Crystal  Space group  Method  Remark  Net moment per formula unit [μB]
CrFeNiCu  P4mm  optB86b-vdW  another spin order may be lower  2.51
PbTiO4  P2/c  r²SCAN+rVV10  -  0.00
MgV2Te3  Cmc21  r²SCAN+rVV10  -  0.00
Pd3Au2Cd  P-3m1  r2SCAN  -  0.00
Fe3CoPd2Ni6  P4mm  HSE06  another spin order may be lower  17.46
HoFe3B2  P6/mmm  LDA  doubtful: a reported test of magnetic order or of stability may not show what is said of it; other calculations of this phase find no net moment  6.39
KLiAl2Se4  I-4  HSEsol  -  0.00
europium orthosilicate  P21/m  PBE  -  14.0
B27-titanium monoboride  -  r²SCAN-L  -  0.00
Mg2HgZnTe4  I-4  r²SCAN+rVV10  -  0.00
BaTaRhO6  P312  LDA  other calculations of this phase find no net moment  1.99
Pb2CrN2  I4/mmm  r²SCAN+rVV10  another spin order may be lower  2.07